{"formula": "orthorhombic calcium magnesium silicide CaMg14Si", "sg": "Amm2, #38", "xc": "r²SCAN", "400–700 nm absorption cross section per volume of a sphere in water in the small-particle limit [μm²/μm³]": 7.9, "700–1350 nm absorption cross section per volume of a sphere in water in the small-particle limit [μm²/μm³]": 1.7}
{"formula": "orthorhombic tantalum niobium carbide Ta3NbC4", "sg": "Cmmm, #65", "xc": "r²SCAN", "400–700 nm absorption cross section per volume of a sphere in water in the small-particle limit [μm²/μm³]": 27, "700–1350 nm absorption cross section per volume of a sphere in water in the small-particle limit [μm²/μm³]": 3.9}
{"formula": "tetragonal calcium nickel palladium nitride Ca2NiPdN", "sg": "P4/mmm, #123", "xc": "r²SCAN", "400–700 nm absorption cross section per volume of a sphere in water in the small-particle limit [μm²/μm³]": 24, "700–1350 nm absorption cross section per volume of a sphere in water in the small-particle limit [μm²/μm³]": 3.8}
{"formula": "La2PtGa3", "sg": "Pmm2", "xc": "r²SCAN", "400–700 nm absorption cross section per volume of a sphere in water in the small-particle limit [μm²/μm³]": 19, "700–1350 nm absorption cross section per volume of a sphere in water in the small-particle limit [μm²/μm³]": 7.2}
{"formula": "Y2AgAu3", "sg": "P4mm", "xc": "r²SCAN", "400–700 nm absorption cross section per volume of a sphere in water in the small-particle limit [μm²/μm³]": 17, "700–1350 nm absorption cross section per volume of a sphere in water in the small-particle limit [μm²/μm³]": 6.2}
{"formula": "orthorhombic W-Ni-Ir compound WNiIr2", "sg": "Pmmm, #47", "xc": "r²SCAN", "400–700 nm absorption cross section per volume of a sphere in water in the small-particle limit [μm²/μm³]": 8.1, "700–1350 nm absorption cross section per volume of a sphere in water in the small-particle limit [μm²/μm³]": 3.3}
{"formula": "Zr2PdGa", "sg": "P4/mmm", "xc": "r²SCAN", "400–700 nm absorption cross section per volume of a sphere in water in the small-particle limit [μm²/μm³]": 22, "700–1350 nm absorption cross section per volume of a sphere in water in the small-particle limit [μm²/μm³]": 4.4}
{"formula": "orthorhombic zirconium nitride Zr4N", "sg": "Cmce, #64", "xc": "r²SCAN", "400–700 nm absorption cross section per volume of a sphere in water in the small-particle limit [μm²/μm³]": 16, "700–1350 nm absorption cross section per volume of a sphere in water in the small-particle limit [μm²/μm³]": 4.7}
{"formula": "TiZn15", "sg": "P-6m2", "xc": "r²SCAN", "400–700 nm absorption cross section per volume of a sphere in water in the small-particle limit [μm²/μm³]": 7.8, "700–1350 nm absorption cross section per volume of a sphere in water in the small-particle limit [μm²/μm³]": 2.1}
{"formula": "monoclinic Pd-Pt-Au compound Pd2PtAu8", "sg": "C2/m, #12", "xc": "r²SCAN", "400–700 nm absorption cross section per volume of a sphere in water in the small-particle limit [μm²/μm³]": 21, "700–1350 nm absorption cross section per volume of a sphere in water in the small-particle limit [μm²/μm³]": 5.3}
{"formula": "rock-salt praseodymium monoarsenide", "xc": "r2SCAN+rVV10", "400–700 nm absorption cross section per volume of a sphere in water in the small-particle limit [μm²/μm³]": 12, "700–1350 nm absorption cross section per volume of a sphere in water in the small-particle limit [μm²/μm³]": 5.7}
{"formula": "tetragonal Y-Ti-Ir-Ga compound YTiIr2Ga", "sg": "I-4m2, #119", "xc": "r²SCAN", "400–700 nm absorption cross section per volume of a sphere in water in the small-particle limit [μm²/μm³]": 12, "700–1350 nm absorption cross section per volume of a sphere in water in the small-particle limit [μm²/μm³]": 6.4}